First-principles data

[DFT (r2SCAN)] Rb3Mn2H9 [R-3c]: shortest Mn–H distance = 1.71 Å, shortest Rb–H distance = 2.90 Å
[BLYP] (101)-oriented Mn₂Pd₃ surface [I4/mmm, no. 139], 9.0 Å thick film (remark: not the ground state): work function φ = 3.54 eV
[r2SCAN+rVV10] P6/mmm YGa2(10-11) on F-43m CdTe(110) (remark: this method failed a lab check: work of separation): work of separation per unit area = 0.91 J m⁻²
[hybrid DFT (HSE06)] amorphous Si2N2O, Pb on Si's site, mean over sites (remark: this method failed its lab check in oxides; a learned potential made the glass): U_eff (q = -1) = -0.28 eV
[DFT-LDA] MgCd2Te3 [Cc]: average electron effective mass = 0.09 m_e
[DFT (r2SCAN)] (0001)-oriented WCoP₂ surface [P6₃/mmc, no. 194], outermost layer a half-occupied layer of Co, subsurface P: surface energy = 2.49 J m⁻²
[r2SCAN+rVV10] Mg₂SnBi [P4/mmm, no. 123]: orbital-resolved DOS at EF for Sn 5s (eV⁻¹ per Sn atom) = 0.053, orbital-resolved DOS at EF for Sn 5p (eV⁻¹ per Sn atom) = 0.58, orbital-resolved DOS at EF for Bi 6s (eV⁻¹ per Bi atom) = 0.032, orbital-resolved DOS at EF for Bi 6p (eV⁻¹ per Bi atom) = 0.34
[r2SCAN+rVV10] ordered CdTe₀.₇₅Se₀.₂₅ [Pmm2, no. 25], temperature: 300 K: phononic part of the thermal conductivity = 3.8 W m⁻¹ K⁻¹, isotopically pure lattice thermal conductivity = 3.8 W m⁻¹ K⁻¹, κph with boundary scattering for 100 nm grains = 1.8 W m⁻¹ K⁻¹, lattice thermal diffusivity = 3.1 mm²/s, CV/V = 1.22 MJ/(m³ K), mode-heat-capacity-weighted average anharmonic linewidth as a percentage of frequency = 3.1
[ensemble Monte Carlo (on r2SCAN's valleys corrected by HSE06)] BeSiSe₃ [Cm, no. 8], bands: hse06, direction: fastest, kelvin: 300, field: 100, length: 50 (remark: with couplings borrowed from higher states): electron vd (100 kV/cm) = 1.62 10⁷ cm/s, average electron energy at 100 kV/cm = 0.080 eV, average electron velocity over the first 50 nm at 100 kV/cm = 1.56 10⁷ cm/s, electron drift mobility in the field direction from Monte Carlo simulation = 340 cm²/(V s)
[DFT (r2SCAN)] Ti5BSb3 [P63/mcm]: unscreened intraband plasma energy = 2.18 eV, lowest unscreened intraband plasma energy over electric-field directions = 2.11 eV, lowest-energy plasmon = 18.25 eV, opaque-surface solar absorptance α_sol = 46 %, visible light transmittance of a 10 nm film = 26 %, width of the hyperbolic region = 0.00 eV
[DFT (r2SCAN)] NiCuSb₂ [P3̄m1, no. 164], (112̄0)-plane biaxial strain: -2%: density of electronic states g(E) within roughly 0.2 eV on either side of the Fermi level = 0.351 states/eV per atom, Fermi velocity averaged over the Fermi surface = 7.740 10⁵ m/s, energy relative to the unstrained structure = 7.787 meV per atom, average in-plane stress (tensile positive) = -3.547 GPa
[r2SCAN+rVV10 with HSE06 band edges] AlInN₂ (010) [wurtzite (10-10)] covered by Nb₂AlC (101̄0) (remark: this method failed a lab check: a barrier's change between two metals on one substrate): φBn = 0.636 eV, φBp = 1.88 eV
[r2SCAN+rVV10] CsTaSiS₅ [P1̄, no. 2]: shortest Si–S distance = 2.10 Å, shortest Ta–S distance = 2.32 Å, shortest Cs–S distance = 3.50 Å
[hybrid DFT (HSE06)] Si₉Se₂ [P4̄m2, no. 115]: theoretical smallest valence-to-conduction band separation at the same k-point = 0.81 eV, theoretical E_gap with SO coupling = 0.79 eV
[DFT (r2SCAN)] TiRuNi₃Si₃ [Amm2, no. 38]: enthalpy of formation = -0.50 eV/atom
[DFT (r2SCAN)] ScTiAu4Ga2 [P4/mmm]: real part ε1 of the complex permittivity for 633 nm light = -7.4, ε2 at 633 nm = 19